Simulation summary

MACE-MPA-0 (machine-learned potential) gives H$_{2}$TiTeO$_{6}$ [R$\bar{3}$, No. 148] a unit cell volume (hexagonal axes, 30 atoms) of 266.0 Å³.
PBEsol gives GeO$_{2}$ [I4$_{1}$/amd, No. 141] a unit cell volume of 126.2 Å³, a number of atoms in the cell of 12 and a volume per atom of 10.51 Å³.
PBEsol gives MnNi3S4 [P-43m] a unit cell volume (Z = 1) of 130.0 Å³.
mBEEF predicts that VW$_{2}$TaP$_{4}$ [P$\bar{6}$m2, No. 187] has a unit cell volume (8 atoms) of 113.3 Å³ and a volume per atom of 14.17 Å³.